Simulation summary

Compound	Symmetry	Method	Bulk modulus [GPa]
Zr$_4$InC$_2$	Cmcm, orthorhombic	r2SCAN	151
Hf$_2$Pd$_3$Zn	P4mm, tetragonal	r2SCAN	161
La$_4$ZrAs$_5$	I4, tetragonal	r2SCAN+rVV10	77
TbBS$_3$	Pna2$_1$, orthorhombic	r2SCAN	62
Sn$_2$P$_5$O$_{15}$	Pc, monoclinic	r2SCAN	41
AuCoS$_2$	R$\bar{3}$m, rhombohedral	PBEsol+U	118
Ni5SiB	Cc	r2SCAN	222
TaNb5Sn2	P42/mcm	r2SCAN	175
ScAl$_3$C$_3$	P6$_3$/mmc, hexagonal	r2SCAN	177
RhPd2Pt6	C2/m	r2SCAN	237
Sc$_4$GaN$_2$S	P$\bar{6}$m2, hexagonal	r2SCAN	130
Ba4PdCuZn2	P-6m2	r2SCAN+rVV10	16
Ca$_3$LaGe$_2$	Pmc2$_1$, orthorhombic	PBEsol	41
ZrTiNi	P4/nmm	PBEsol	139
K$_3$Nb(O$_2$)$_4$	I$\bar{4}$2m, tetragonal	r2SCAN	38
Pt$_8$Zn	I4/mmm, tetragonal	r2SCAN	258